Computed values

| compound | symmetry | method | result |
|---|---|---|---|
| rhombohedral CGeSi2 | No. 160 | SevenNet-l3i5 (machine-learned potential) | unit-cell volume (hexagonal axes, 12 atoms) 187.9 Å³; volume per atom 15.66 Å³ |
| beta-lead(IV) oxide | No. 136 | PET-MAD-S 1.6 (machine-learned potential) | volume of the unit cell 85.01 Å³; number of formula units Z 2 |